GGA-PBEsol gives the Ta-Nb compound Ta₅Nb₃ (space group P4/mmm, no. 123) a unit cell volume of 141.1 Å³ and a number of atoms in the cell of 8.